With r²SCAN, we obtain for Sc3IrPt2Sn3 [P-62m] a magnetic moment of 0.00 μB/formula unit.